{"formula": "LiO2", "sg": "P2_1/c, monoclinic", "xc": "r²SCAN", "energy above the convex hull [meV/atom]": 78, "cohesive energy per atom [eV atom⁻¹]": 3.37, "N(EF) [per eV per atom]": 0.08, "unrenormalized Sommerfeld coefficient γ0 [mJ/(mol K²)]": 0.60, "crystallographic density Dx [g/cc]": 2.07}
{"formula": "Mn5MoSc2B2", "sg": "P4/mbm, tetragonal", "xc": "r²SCAN", "energy above the convex hull [meV/atom]": 112, "cohesive energy per atom [eV atom⁻¹]": 4.44, "N(EF) [per eV per atom]": 0.52, "unrenormalized Sommerfeld coefficient γ0 [mJ/(mol K²)]": 12.3, "crystallographic density Dx [g/cc]": 6.16}
{"formula": "BiGa3Au4Ba2", "sg": "P-4m2, tetragonal", "xc": "r²SCAN", "energy above the convex hull [meV/atom]": 52, "cohesive energy per atom [eV atom⁻¹]": 3.46, "N(EF) [per eV per atom]": 0.52, "unrenormalized Sommerfeld coefficient γ0 [mJ/(mol K²)]": 12.2, "crystallographic density Dx [g/cc]": 10.03, "ΔEf with SOC [eV atom⁻¹]": -0.600}
{"formula": "Ag12In3Sn", "sg": "P4/mmm", "xc": "r²SCAN", "energy above the convex hull [meV/atom]": 23, "cohesive energy per atom [eV atom⁻¹]": 2.83, "N(EF) [per eV per atom]": 0.29, "unrenormalized Sommerfeld coefficient γ0 [mJ/(mol K²)]": 11.0, "crystallographic density Dx [g/cc]": 9.88, "ΔEf with SOC [eV atom⁻¹]": -0.020}
{"formula": "GaNbCo2", "sg": "Fm-3m, cubic", "xc": "r²SCAN", "energy above the convex hull [meV/atom]": 0.0, "cohesive energy per atom [eV atom⁻¹]": 5.03, "N(EF) [per eV per atom]": 0.20, "unrenormalized Sommerfeld coefficient γ0 [mJ/(mol K²)]": 1.88, "crystallographic density Dx [g/cc]": 8.96}
{"formula": "FeBiOTe2", "sg": "P1, triclinic", "xc": "r²SCAN", "energy above the convex hull [meV/atom]": 271, "cohesive energy per atom [eV atom⁻¹]": 3.32, "N(EF) [per eV per atom]": 0.30, "unrenormalized Sommerfeld coefficient γ0 [mJ/(mol K²)]": 3.50, "crystallographic density Dx [g/cc]": 7.67, "ΔEf with SOC [eV atom⁻¹]": -0.389}
{"formula": "La5Ge2Sb", "sg": "I4/mcm", "xc": "r²SCAN", "energy above the convex hull [meV/atom]": 25, "cohesive energy per atom [eV atom⁻¹]": 4.70, "N(EF) [per eV per atom]": 0.77, "unrenormalized Sommerfeld coefficient γ0 [mJ/(mol K²)]": 14.56, "crystallographic density Dx [g/cc]": 6.39, "ΔEf with SOC [eV atom⁻¹]": -0.956}
{"formula": "IrNbSi", "sg": "P2_1/m, monoclinic", "xc": "r²SCAN", "energy above the convex hull [meV/atom]": 50, "cohesive energy per atom [eV atom⁻¹]": 6.96, "N(EF) [per eV per atom]": 0.40, "unrenormalized Sommerfeld coefficient γ0 [mJ/(mol K²)]": 2.79, "crystallographic density Dx [g/cc]": 11.68, "ΔEf with SOC [eV atom⁻¹]": -0.875}